First-principles data

According to r²SCAN, Sc$_4$AuZn$_3$ in P4/mmm has a states at the Fermi level per eV per atom of its element (Sc 3d) of 1.04, a states at the Fermi level per eV per atom of its element (Au 5d) of 0.076 and a states at the Fermi level per eV per atom of its element (Zn 3d) of 0.020.
According to r²SCAN, Ca3Zn2Si3 in Cmcm has an interband ε2 (0.5 eV) of 14, an interband ε2 (0.75 eV) of 20, an interband ε2 (1 eV) of 16, an interband ε2 (1.25 eV) of 14, an interband ε2 (1.5 eV) of 12 and an interband ε2 (2 eV) of 18.
At the r2SCAN with HSE06 band edges level, a Cu-on-Zn antisite in stannite copper zinc germanium sulfide (at the chemical potential limit most favorable to the defect) shows a formation energy with Fermi level in mid gap of 0.00 eV.
At the HSE06 with spin–orbit coupling level, free holes in Ag$_2$SnTe$_3$ in Cmc2$_1$ shows a Seebeck coefficient at 900 K (doping 1e+18 per cm³) of -51 μV/K, a Seebeck coefficient at 900 K (doping 1e+19 per cm³) of 296 μV/K, a Seebeck coefficient at 900 K (doping 1e+20 per cm³) of 220 μV/K and a Seebeck coefficient at 900 K (doping 1e+21 per cm³) of 81 μV/K.
According to r²SCAN, La$_6$Ru$_2$RhPt in R3 has a field gradient Vzz (Rh) of -7.77 ×10²¹ V/m² and a field gradient's asymmetry (Rh) of 0.00.
According to r2SCAN shifted to the HSE06 gap, KAgCr$_2$O$_7$ in Pnma has a calculated onset above band gap of 0.00 eV, an onset of direct absorption at 10 per μm of 2.52 eV, a direct absorption at 589 nm of 0.00 per μm and an efficiency of an ideal solar cell 0.5 μm thick by direct absorption of 12.6 %.
At the r²SCAN level, NiTh$_3$N$_2$(131) in Cmcm (spin-unpolarized) shows a surface energy of 1.3 J/m2.
According to PBEsol, Sr$_4$Pt in P2/m (in the unit cell of Ba$_4$Pt) has a lowest optical phonon at the zone centre (negative if imaginary) of 26.20 cm⁻¹.
According to r2SCAN+rVV10 with HSE06 band edges, tetragonal Ti$_4$O$_5$(001)/tetragonal Sr$_4$P$_2$O(001) (remark: this method failed a lab check: a barrier's change between two metals on one substrate) has an electron barrier of 0.423 eV and a hole barrier of 1.48 eV.
At the r2SCAN with spin–orbit coupling level, n-type conduction in Zn$_2$VN$_3$ in Cmc2$_1$ shows a Seebeck coefficient at 600 K (doping 1e+18 per cm³) of -564 μV/K, a Seebeck coefficient at 600 K (doping 1e+19 per cm³) of -367 μV/K, a Seebeck coefficient at 600 K (doping 1e+20 per cm³) of -182 μV/K and a Seebeck coefficient at 600 K (doping 1e+21 per cm³) of -59 μV/K.
At the r2SCAN+rVV10 level, amorphous Hf51Al26Ti23 oxide (remark: a learned potential made the glass) shows a harmonic heat capacity (500 K) of 0.448 J/(g K) and a harmonic heat capacity (600 K) of 0.466 J/(g K).
At the r2SCAN+rVV10 level, amorphous Ge9Se75S16 (remark: a learned potential made the glass; its conductivities tend to be high) shows a Cahill-Pohl minimum thermal conductivity at 300 K of 0.24 W/(m K), a Cahill-Pohl minimum thermal conductivity at high temperature of 0.25 W/(m K), a longitudinal speed of sound of 2.07 km/s and a transverse speed of sound of 1.10 km/s.
According to derived from HSE06, and from the study of self-trapping (r2SCAN, with the carrier's self-interaction removed), with any spin-orbit correction, Cs$_4$Zn$_5$W$_6$O$_{25}$ in R3 has a calculated band gap, with any spin-orbit shift, less the depth of the self-trapped electron's level of 3.16 eV.
According to PBEsol, orthorhombic EuI$_2$(010) in Pbca (t$_{film}$ = 14.8 Å) has a largest spin moment on one atom of 6.938 μB.
At the r2SCAN+rVV10 shifted to the HSE06 gap level, Na3Bi in Fm-3m shows a direct absorption at 589 nm of 33 per μm and an efficiency of an ideal solar cell 0.5 μm thick by direct absorption of 0.9 %.
At the r2SCAN with HSE06 band edges level, a N$_{\mathrm{S}}$ center in Cu$_2$MgSiSeS$_3$ in Cm (Wyck. 2a, frac. coords. 0.89 0 0.73) (remark: further charges may be stable) shows a zero phonon line (electron capture at charge 0) of 1.91 eV, a relaxation energy (electron capture at charge 0) of 0.19 eV, a mean phonon energy (electron capture at charge 0) of 43 meV, a classical barrier to nonradiative capture (electron capture at charge 0) of 3.88 eV, an emission peak if radiative (electron capture at charge 0) of 1.72 eV and an emission width at 300 K (electron capture at charge 0) of 0.26 eV.